First-principles data

SrAlAs [Pnma]; r²SCAN+rVV10; computed bandgap energy 0.00 eV